First-principles data

InGaP2 (P3m1) by GFN1-xTB (tight binding) => unit-cell volume 96.46 Å³, number of formula units Z 1, volume per atom 24.11 Å³
CdIn2SeS3 (#44) by r2SCAN meta-GGA => unit-cell volume 674.2 Å³, number of atoms in the cell 28, volume per atom 24.08 Å³
PdGe11O24 (#5) by r2SCANh => unit-cell volume 1315 Å³, number of atoms in the cell 144, volume per atom 9.130 Å³
MnNi5 (#187) by HSE06 hybrid DFT => unit-cell volume (Z = 1) 72.52 Å³
Sr2NiAu (#194) by r2SCAN meta-GGA => unit-cell volume 259.4 Å³, number of atoms in the cell 8
Y5Sb4Te (#71) by r2SCAN+rVV10 => unit-cell volume 589.0 Å³, number of atoms in the cell 20, volume per atom 29.45 Å³
Rb3MoN3 (#63) by r2SCAN meta-GGA => unit-cell volume 727.4 Å³, number of atoms in the cell 28
Ba2NbO3(BO3) (#160) by r2SCAN meta-GGA => unit-cell volume (hexagonal axes) 431.7 Å³, number of formula units Z 3
Ti4S2Se5Te (#156) by r2SCAN+D3(BJ) => unit-cell volume 261.0 Å³, number of formula units Z 1
InGeP (#160) by OFR2 => unit-cell volume (hexagonal axes) 201.4 Å³, number of atoms in the cell 9
LaAl2BO6 (R32) by MACE-MPA-0 (machine-learned potential) => unit-cell volume (hexagonal axes) 309.7 Å³, number of atoms in the cell 30, volume per atom 10.32 Å³
SrCa3Mg6Ga2 (#160) by r2SCAN+SOC => unit-cell volume (hexagonal axes) 951.6 Å³, number of formula units Z 3, volume per atom 26.43 Å³
SiSSe (#46) by r2SCAN+D3(BJ) => unit-cell volume (Z = 4) 317.2 Å³
InAl5As6 (#156) by rev-vdW-DF2 => unit-cell volume 293.3 Å³, number of atoms in the cell 12
Al2GaN3 (R3) by r2SCAN meta-GGA => unit-cell volume (hexagonal axes, 36 atoms) 386.3 Å³, volume per atom 10.73 Å³
Li2CaSiSe4 (#121) by r2SCAN meta-GGA => unit-cell volume (16 atoms) 360.8 Å³, volume per atom 22.55 Å³
NaMgAs (P4/nmm) by DFT (PBEsol) => unit-cell volume 136.5 Å³, number of formula units Z 2
MgIrAgIn (#131) by r2SCAN meta-GGA => unit-cell volume 135.8 Å³, number of formula units Z 2
copper(II) stannate (CuSnO3) (#12) by SevenNet-l3i5 (machine-learned potential) => unit-cell volume 267.9 Å³, number of formula units Z 4, volume per atom 13.40 Å³
Ta4NbVC2N4 (#156) by MACE-MPA-0 (machine-learned potential) => unit-cell volume (Z = 1) 128.9 Å³, volume per atom 10.74 Å³
WRh7 (Fm-3m) by r2SCAN meta-GGA => unit-cell volume (Z = 4) 446.9 Å³
Hf2SnO6 (#164) by DFT (PBEsol) => unit-cell volume (Z = 1) 97.13 Å³, volume per atom 10.79 Å³
ordered Ba0.5Ca0.5CO3 (#15) by r2SCAN meta-GGA => unit-cell volume (40 atoms) 538.4 Å³
Cs2CaTeS (#46) by HSE06 hybrid DFT => unit-cell volume (20 atoms) 891.5 Å³